Calculated properties

TiScLiO4 (space group Cmcm, no. 63)
functional: DFT-r2SCAN
unit cell volume (Z = 4): 322.0 Å³